DFT results

With r²SCAN, we obtain for Cu2MgSiTeSe3 (Cm) (remark: signs depend on the cell's orientation) a piezoelectric stress coefficient (e11) of -0.02 C/m², a piezoelectric stress coefficient (e12) of -0.01 C/m², a piezoelectric stress coefficient (e13) of -0.05 C/m², a piezoelectric stress coefficient (e15) of 0.11 C/m², a piezoelectric stress coefficient (e24) of -0.04 C/m² and a piezoelectric stress coefficient (e26) of -0.03 C/m².
With r²SCAN+rVV10 and r²SCAN, we obtain for Bi<sub>3</sub>GaS<sub>6</sub> (Cmc2<sub>1</sub>, #36) (remark: signs depend on the cell's orientation) a piezoelectric stress coefficient (e15) of -1.43 C/m², a piezoelectric stress coefficient (e24) of -0.86 C/m², a piezoelectric stress coefficient (e31) of -1.10 C/m², a piezoelectric stress coefficient (e32) of -1.14 C/m² and a piezoelectric stress coefficient (e33) of 0.55 C/m².